Computed values

With r2SCAN+rVV10, we obtain for non-crystalline SiC6.5N0.833 (density 2.851 g/cm³) (remark: a learned potential made the glass; the alloy has partly unmixed) a p of 7.3 GPa.
With r2SCAN+rVV10, we obtain for non-crystalline Si:H (92 at.% Si and 8 at.% H, density 2.207 g/cm³) (remark: a learned potential made the glass) a p of -0.3 GPa.
Calculations on amorphous B78Si13H9 at 1.985 g/cm³ with r2SCAN+rVV10 (remark: a learned potential made the glass) yield a p of -5.3 GPa.